Computed values

We ran HSEsol on Zn$_2$Ni$_6$C in No. 225 and found that its mean atomic volume is 10.2 Å3/atom.